DFT results

Compound & Space group & Theory & Remark & Result \\
\hline
Fe2Ni3Al & Cmmm & r2SCAN meta-GGA & - & unit cell volume 275.0 Å³; number of formula units Z 4; volume per atom 11.46 Å³ \\
Mg$_2$Cd$_3$S$_4$Se & R3m & PET-OMat-S (machine-learned potential) & - & unit cell volume (hexagonal axes) 769.5 Å³; number of formula units Z 3 \\
ScSb3Ga4O12 & P2 & GGA-PBEsol & - & unit cell volume 257.9 Å³; number of atoms in the cell 20 \\
Ga$_2$NP & R3m & GGA-PBEsol & - & unit cell volume (hexagonal axes, 12 atoms) 186.7 Å³ \\
MoSn3S7Te & P3m1 & rev-vdW-DF2 & - & unit cell volume 271.7 Å³; number of formula units Z 1 \\
OsO$_2$BrCl & Fmm2 & rev-vdW-DF2 & doubtful: it relaxed to a cell whose proportions differ from the given one's by over 8% & unit cell volume (60 atoms) 1200 Å³ \\
TiV5 & P2/m & HSE06 hybrid DFT & - & unit cell volume (6 atoms) 82.48 Å³ \\
AlInCdTe$_4$ & I$\bar{4}$ & HSE06 hybrid DFT & - & unit cell volume (14 atoms) 490.1 Å³ \\
Gd$_2$OCl$_4$ & P2$_1$/m & r2SCAN meta-GGA & - & unit cell volume (Z = 2) 324.0 Å³; volume per atom 23.14 Å³ \\
TiBr$_2$ (titanium dibromide) & P$\bar{3}$m1 & vdW-DF3-opt2 & - & unit cell volume (3 atoms) 71.76 Å³ \\
Ca2Y4Au4ZnAgIn6 & Imm2 & GGA-PBEsol & - & unit cell volume 799.7 Å³; number of formula units Z 2 \\
Cs2KTbCl6 & Fm-3m & r²SCAN+rVV10 & - & unit cell volume 1366 Å³; number of formula units Z 4 \\
Ti2TaNb3 & Cmmm & r2SCAN meta-GGA & - & unit cell volume 212.1 Å³; number of atoms in the cell 12 \\
Li2MnFeO4 & C2/c & PBE+U & - & unit cell volume 304.6 Å³; number of formula units Z 4 \\
Ca3AlO & Pm-3m & r2SCAN meta-GGA & - & unit cell volume 112.1 Å³; number of atoms in the cell 5 \\
NiCoRu$_2$Si$_8$ & R3m & GGA-PBE & - & unit cell volume (hexagonal axes, Z = 3) 508.9 Å³; volume per atom 14.14 Å³ \\
ZnZr$_4$Sc & Cmmm & GGA-PBEsol & - & unit cell volume 250.2 Å³; number of atoms in the cell 12 \\
HfZr$_2$Se$_6$ & P$\bar{3}$m1 & r2SCAN meta-GGA & - & unit cell volume (Z = 1) 212.8 Å³; volume per atom 23.64 Å³ \\
Be$_7$MgTe$_8$ & P2$_1$3 & r²SCAN+rVV10 & - & unit cell volume 1513 Å³; number of formula units Z 4 \\
Zn$_2$HgSTeSe & Cm & GGA-PBEsol & - & unit cell volume (24 atoms) 601.5 Å³; volume per atom 25.06 Å³ \\
Ga$_2$AuPd$_3$ & Ibam & r2SCAN meta-GGA & - & unit cell volume 379.4 Å³; number of atoms in the cell 24 \\
Ti$_2$CaSrO$_6$ & Imm2 & rigid-ion Morse (force field) & - & unit cell volume (20 atoms) 234.1 Å³ \\
SnBaN$_2$ & P4/nmm & HISS & - & unit cell volume (Z = 2) 139.2 Å³ \\
ZrMnSc$_2$O$_6$ & R3 & PET-OMat-S (machine-learned potential) & - & unit cell volume (hexagonal axes) 368.9 Å³; number of formula units Z 3 \\
AlInTe$_3$ & Cc & r2SCAN meta-GGA & - & unit cell volume 701.2 Å³; number of formula units Z 4 \\
alpha-CoI2 & P-3m1 & PBE0 & - & unit cell volume 106.0 Å³; number of formula units Z 1 \\
VFeSr$_2$O$_6$ & P4/mmm & GGA-PBEsol & - & unit cell volume 110.4 Å³; number of atoms in the cell 10; volume per atom 11.04 Å³ \\
Al$_3$Li$_2$Cs$_2$Cl$_{13}$ & P1 & r²SCAN+rVV10 & - & unit cell volume 525.8 Å³; number of atoms in the cell 20 \\
SnIn$_2$Fe$_6$Sb & P$\bar{6}$m2 & r2SCAN meta-GGA & - & unit cell volume (10 atoms) 170.6 Å³ \\
IrW$_3$Ti$_4$Si$_8$ & Pm & GGA-PBEsol & - & unit cell volume (16 atoms) 225.9 Å³ \\
CsCl-type PtSc & - & revPBE & - & unit cell volume 36.79 Å³; number of formula units Z 1 \\
FeRhZr$_4$ & I422 & r2SCAN meta-GGA & - & unit cell volume (12 atoms) 233.0 Å³; volume per atom 19.41 Å³ \\